Calculated properties

We ran r²SCAN+rVV10 on a gold dopant on a tin site in 2H-SnS2 in P-3m1 (site fraction 1/9) and found that its substitutional energy is 2.4 eV.